First-principles data

Within r²SCAN, the Sc-Ga-Al compound ScGaAl$_6$ (space group No. 65) is found to have an interband part of Im ε(ω) at a photon energy of 0.5 eV of 116, an interband part of Im ε(ω) at a photon energy of 0.75 eV of 76, an interband part of Im ε(ω) at a photon energy of 1 eV of 58, an interband part of Im ε(ω) at a photon energy of 1.25 eV of 57, an interband part of Im ε(ω) at a photon energy of 1.5 eV of 52 and an interband part of Im ε(ω) at a photon energy of 2 eV of 42.
Within r²SCAN, ordered RhSb$_{0.75}$As$_{0.25}$ (space group No. 6) is found to have an interband part of Im ε(ω) at a photon energy of 0.5 eV of 42, an interband part of Im ε(ω) at a photon energy of 0.75 eV of 31, an interband part of Im ε(ω) at a photon energy of 1 eV of 20, an interband part of Im ε(ω) at a photon energy of 1.25 eV of 19, an interband part of Im ε(ω) at a photon energy of 1.5 eV of 19 and an interband part of Im ε(ω) at a photon energy of 2 eV of 21.
the Ca-Al compound Ca$_3$Al$_5$ (space group No. 194) was studied in r²SCAN, where its interband part of Im ε(ω) at a photon energy of 3 eV equals 12 and its interband part of Im ε(ω) at a photon energy of 5 eV equals 4.0.
Within r²SCAN, the Mg-Rh-Ga compound Mg$_8$RhGa$_2$ (space group No. 12) is found to have an interband part of Im ε(ω) at a photon energy of 0.5 eV of 63, an interband part of Im ε(ω) at a photon energy of 0.75 eV of 42, an interband part of Im ε(ω) at a photon energy of 1 eV of 31, an interband part of Im ε(ω) at a photon energy of 1.25 eV of 32, an interband part of Im ε(ω) at a photon energy of 1.5 eV of 39 and an interband part of Im ε(ω) at a photon energy of 2 eV of 27.
Within r²SCAN, the Zr-Ni-Au-Al compound Zr$_2$NiAu$_3$Al$_2$ (space group No. 156) is found to have an interband part of Im ε(ω) at a photon energy of 0.5 eV of 43, an interband part of Im ε(ω) at a photon energy of 0.75 eV of 22, an interband part of Im ε(ω) at a photon energy of 1 eV of 23, an interband part of Im ε(ω) at a photon energy of 1.25 eV of 20, an interband part of Im ε(ω) at a photon energy of 1.5 eV of 17 and an interband part of Im ε(ω) at a photon energy of 2 eV of 18.
Within r²SCAN, L21 CuNi$_2$Sb is found to have an interband part of Im ε(ω) at a photon energy of 3 eV of 11 and an interband part of Im ε(ω) at a photon energy of 5 eV of 9.5.
Within r²SCAN, the Zr-Ni-Pd compound ZrNiPd (space group No. 12) is found to have an interband part of Im ε(ω) at a photon energy of 3 eV of 20 and an interband part of Im ε(ω) at a photon energy of 5 eV of 12.
the uranium platinum carbide U$_2$PtC$_2$ (space group No. 139) was studied in r²SCAN, where its interband part of Im ε(ω) at a photon energy of 0.5 eV equals 42, its interband part of Im ε(ω) at a photon energy of 0.75 eV equals 28, its interband part of Im ε(ω) at a photon energy of 1 eV equals 25, its interband part of Im ε(ω) at a photon energy of 1.25 eV equals 19, its interband part of Im ε(ω) at a photon energy of 1.5 eV equals 14 and its interband part of Im ε(ω) at a photon energy of 2 eV equals 15.
the Ir-Zn-Ga compound Ir$_4$Zn$_3$Ga (space group No. 139) was studied in r²SCAN, where its interband part of Im ε(ω) at a photon energy of 0.5 eV equals 35, its interband part of Im ε(ω) at a photon energy of 0.75 eV equals 17, its interband part of Im ε(ω) at a photon energy of 1 eV equals 8.4, its interband part of Im ε(ω) at a photon energy of 1.25 eV equals 4.8, its interband part of Im ε(ω) at a photon energy of 1.5 eV equals 4.0 and its interband part of Im ε(ω) at a photon energy of 2 eV equals 7.4.
the yttrium tin germanide YSnGe (space group No. 63) was studied in r²SCAN, where its interband part of Im ε(ω) at a photon energy of 0.5 eV equals 56, its interband part of Im ε(ω) at a photon energy of 0.75 eV equals 35, its interband part of Im ε(ω) at a photon energy of 1 eV equals 23, its interband part of Im ε(ω) at a photon energy of 1.25 eV equals 22, its interband part of Im ε(ω) at a photon energy of 1.5 eV equals 19 and its interband part of Im ε(ω) at a photon energy of 2 eV equals 16.
SrRuOsP2 (space group I-4m2) was studied in r²SCAN, where its interband part of Im ε(ω) at a photon energy of 0.5 eV equals 12, its interband part of Im ε(ω) at a photon energy of 0.75 eV equals 12, its interband part of Im ε(ω) at a photon energy of 1 eV equals 12, its interband part of Im ε(ω) at a photon energy of 1.25 eV equals 11, its interband part of Im ε(ω) at a photon energy of 1.5 eV equals 13 and its interband part of Im ε(ω) at a photon energy of 2 eV equals 13.
Zr6Pt2P (space group P-62m) was studied in r²SCAN, where its interband part of Im ε(ω) at a photon energy of 0.5 eV equals 128, its interband part of Im ε(ω) at a photon energy of 0.75 eV equals 69, its interband part of Im ε(ω) at a photon energy of 1 eV equals 45, its interband part of Im ε(ω) at a photon energy of 1.25 eV equals 34, its interband part of Im ε(ω) at a photon energy of 1.5 eV equals 33 and its interband part of Im ε(ω) at a photon energy of 2 eV equals 19.
Zr6PdZn (space group I4/mmm) was studied in r²SCAN, where its interband part of Im ε(ω) at a photon energy of 3 eV equals 12 and its interband part of Im ε(ω) at a photon energy of 5 eV equals 9.5.
the Y-Pd-In compound Y$_2$PdIn (space group No. 123) was studied in r²SCAN, where its interband part of Im ε(ω) at a photon energy of 3 eV equals 11 and its interband part of Im ε(ω) at a photon energy of 5 eV equals 9.3.
Y2Pd3GaAl4 (space group P-4m2) was studied in r²SCAN, where its interband part of Im ε(ω) at a photon energy of 0.5 eV equals 76, its interband part of Im ε(ω) at a photon energy of 0.75 eV equals 53, its interband part of Im ε(ω) at a photon energy of 1 eV equals 29, its interband part of Im ε(ω) at a photon energy of 1.25 eV equals 20, its interband part of Im ε(ω) at a photon energy of 1.5 eV equals 21 and its interband part of Im ε(ω) at a photon energy of 2 eV equals 10.
Within r²SCAN, the strontium copper sulfide SrCuS$_2$ (space group No. 129) is found to have an interband part of Im ε(ω) at a photon energy of 3 eV of 0.96 and an interband part of Im ε(ω) at a photon energy of 5 eV of 7.6.
LaMgCu2Ge2 (space group P-3m1) was studied in r²SCAN, where its interband part of Im ε(ω) at a photon energy of 3 eV equals 14 and its interband part of Im ε(ω) at a photon energy of 5 eV equals 10.
Within r²SCAN, Y2Ag3Cd3 (space group R3m) is found to have an interband part of Im ε(ω) at a photon energy of 0.5 eV of 52, an interband part of Im ε(ω) at a photon energy of 0.75 eV of 40, an interband part of Im ε(ω) at a photon energy of 1 eV of 27, an interband part of Im ε(ω) at a photon energy of 1.25 eV of 21, an interband part of Im ε(ω) at a photon energy of 1.5 eV of 16 and an interband part of Im ε(ω) at a photon energy of 2 eV of 8.2.
Within r²SCAN, the iron palladium telluride FePd$_6$Te (space group No. 123) is found to have an interband part of Im ε(ω) at a photon energy of 3 eV of 12 and an interband part of Im ε(ω) at a photon energy of 5 eV of 5.2.
Within r²SCAN, the W-Ni-Pt compound WNiPt$_2$ (space group No. 47) is found to have an interband part of Im ε(ω) at a photon energy of 0.5 eV of 37, an interband part of Im ε(ω) at a photon energy of 0.75 eV of 42, an interband part of Im ε(ω) at a photon energy of 1 eV of 41, an interband part of Im ε(ω) at a photon energy of 1.25 eV of 35, an interband part of Im ε(ω) at a photon energy of 1.5 eV of 38 and an interband part of Im ε(ω) at a photon energy of 2 eV of 35.
SrAl12 (space group I4/mmm) was studied in r²SCAN, where its interband part of Im ε(ω) at a photon energy of 3 eV equals 9.2 and its interband part of Im ε(ω) at a photon energy of 5 eV equals 2.3.
Within r2SCAN+rVV10, BaSrBi (space group F-43m) is found to have an interband part of Im ε(ω) at a photon energy of 3 eV of 11 and an interband part of Im ε(ω) at a photon energy of 5 eV of 5.7.
Within r²SCAN, CrB-type GaSc is found to have an interband part of Im ε(ω) at a photon energy of 0.5 eV of 39, an interband part of Im ε(ω) at a photon energy of 0.75 eV of 27, an interband part of Im ε(ω) at a photon energy of 1 eV of 23, an interband part of Im ε(ω) at a photon energy of 1.25 eV of 25, an interband part of Im ε(ω) at a photon energy of 1.5 eV of 20 and an interband part of Im ε(ω) at a photon energy of 2 eV of 15.
Zn3GaAl3 (space group P63/m) was studied in r²SCAN, where its interband part of Im ε(ω) at a photon energy of 3 eV equals 3.5 and its interband part of Im ε(ω) at a photon energy of 5 eV equals 0.86.